First-principles data

Task: estimate the VASP (PBEsol) result for Li-doped CuGaSe2 (10^18.8 cm⁻³) grown at 950 °C with an anion share of 1 and a Cu share of 1 (remark: a lower limit).
Answer: log10 concentration at the solubility limit (at./cm³) 21.50